{"formula": "perovskite ScVO3", "xc": "r²SCAN+U", "net moment [μB per atom]": 0.0}
{"formula": "TeS2O8", "sg": "C2/m", "xc": "r²SCAN+rVV10", "electron mass (at 14° from the normal to the ab plane) [m_e]": 0.70, "electron mass (at 14° from a) [m_e]": 0.92, "electron mass (along b) [m_e]": 2.6}
{"formula": "W2SiO6", "sg": "Fddd, no. 70", "xc": "r²SCAN", "density [g/cm³]": 9.41, "energy above competing phases [meV/atom]": 225, "cohesive energy [eV/atom]": 6.37, "states at Fermi level [per eV per atom]": 0.08}
{"formula": "C16H12CuN8", "sg": "C2/c, no. 15", "xc": "r²SCAN+rVV10", "bulk modulus [GPa]": 16}
{"formula": "ordered Sn0.75Ge0.25Te", "sg": "P4/mmm, no. 123", "xc": "r²SCAN+rVV10", "elastic constant (C11) [GPa]": 92.0, "elastic constant (C12) [GPa]": 51.2, "elastic constant (C13) [GPa]": 1.2, "elastic constant (C33) [GPa]": 143, "elastic constant (C44) [GPa]": 19.7, "elastic constant (C66) [GPa]": 70.1}
{"formula": "ordered K0.5Rb0.5UO3", "sg": "Fm-3m, no. 225", "xc": "HSE06", "largest spin moment on one atom [μB]": 0.873}
{"formula": "Hf4ON", "sg": "P21/c, no. 14", "xc": "r²SCAN", "bulk modulus [GPa]": 187}
{"formula": "CaBi2F12", "sg": "P-1, no. 2", "xc": "r²SCAN+rVV10 shifted to the HSE06 gap", "refractive index at long wavelengths": 1.56, "electronic permittivity": 2.44, "refractive index at 589 nm": 1.58, "birefringence at long wavelengths": 0.024, "birefringence at 589 nm": 0.027, "Abbe number": 38}
{"formula": "YZnPO", "sg": "R-3m, no. 166", "case": "O_P center", "xc": "r²SCAN with HSE06 band edges", "remark": "further charges may be stable", "zero phonon line (hole capture at charge -3) [eV]": 1.75, "relaxation energy (hole capture at charge -3) [eV]": 0.38, "mean phonon energy (hole capture at charge -3) [meV]": 29, "classical barrier to nonradiative capture (hole capture at charge -3) [eV]": 1.22, "emission peak if radiative (hole capture at charge -3) [eV]": 1.37, "emission width at 300 K (hole capture at charge -3) [eV]": 0.35}
{"formula": "La2ScVS6", "sg": "P21/c, no. 14", "case": "at 300 K", "xc": "r²SCAN", "cubic forces at classical thermal displacements percent of harmonic": 18, "four phonon percent of heat carrying phonons scattering": 4, "tunnelling percent of conductivity": 12}
{"formula": "YFeB4", "sg": "Pbam, no. 55", "xc": "r²SCAN", "net moment [μB per atom]": 0.0}
{"formula": "perovskite NdGaO3", "case": "+3% biaxial strain in the (001) plane", "xc": "PBE0", "remark": "doubtful", "calculated band gap [eV]": 5.8, "expt.": "unstrained NdGaO3 (Pnma): band gap = 3.8 eV (single crystal)"}
{"formula": "FrKI2", "sg": "R-3m, no. 166", "xc": "r²SCAN", "lattice constant a [Å]": 5.268, "lattice constant c [Å]": 26.43, "density [g/cm³]": 4.046, "mean distance to the nearest neighbour [Å]": 3.681, "shortest distance from K to its first shell of neighbours [Å]": 3.601, "longest distance from K to its first shell of neighbours [Å]": 3.601}
{"formula": "C22H44N2O4", "sg": "P-1", "xc": "r²SCAN+rVV10", "elastic constant (C45) [GPa]": 8.5, "elastic constant (C46) [GPa]": -6.9, "elastic constant (C56) [GPa]": -2.7}
{"formula": "AgWCl6", "sg": "P-1", "xc": "r²SCAN+U+rVV10", "energy above hull [meV/atom]": 6, "density [g/cm³]": 4.43}
{"formula": "Bi4SnTe7", "sg": "P-3m1", "case": "Te vacancy, site 2d at 1/3 2/3 0.65", "xc": "HSE06", "remark": "further charges may be stable", "transition level above valence band (+2/0) [eV]": 0.51, "transition level below conduction band (+2/0) [eV]": 0.30}
{"formula": "NiRh2ZnC", "sg": "P4/mmm, no. 123", "xc": "r²SCAN", "energy of formation [eV per atom]": -0.1}
{"formula": "Fm-3m AgBr(100)/Pmn21 Te2SO7(010)", "xc": "r²SCAN+rVV10 with HSE06 band edges", "valence offset (film less substrate) [eV]": 3.47, "conduction offset (film less substrate) [eV]": 0.584}
{"formula": "MnInCl6", "sg": "C2, no. 5", "xc": "r²SCAN+U+rVV10 shifted to the HSE06 gap", "calculated onset above band gap [eV]": 0.15, "onset of direct absorption at 10 per μm [eV]": 2.56, "direct absorption at 589 nm [per μm]": 0.00, "efficiency of an ideal solar cell 0.5 μm thick by direct absorption [%]": 18.2}
{"formula": "Pu2TcN3", "sg": "Immm, no. 71", "xc": "r²SCAN", "states at Fermi level with spin-orbit coupling [per eV per atom]": 0.65}
{"formula": "Ca2BiO2(AsO4)", "sg": "Cmc21, no. 36", "case": "at 600 K", "xc": "r²SCAN", "median speed (heat carriers along the best direction) [km/s]": 1.9, "median lifetime (heat carriers along the best direction) [ps]": 2.7}
{"formula": "BaAl2Cl8", "sg": "P2/c, no. 13", "xc": "r²SCAN+rVV10", "energy of formation [eV per atom]": -2.2}
{"formula": "Sr2ZnBiP", "sg": "Cmc21, no. 36", "xc": "r²SCAN+rVV10", "bulk modulus [GPa]": 42}
{"formula": "CaBi6V4O20", "sg": "P-1, no. 2", "case": "Co_V center, site 2i at 0.34 0.38 0.25", "xc": "r²SCAN with HSE06 band edges", "emission width at 300 K (hole capture at charge -2) [eV]": 0.56}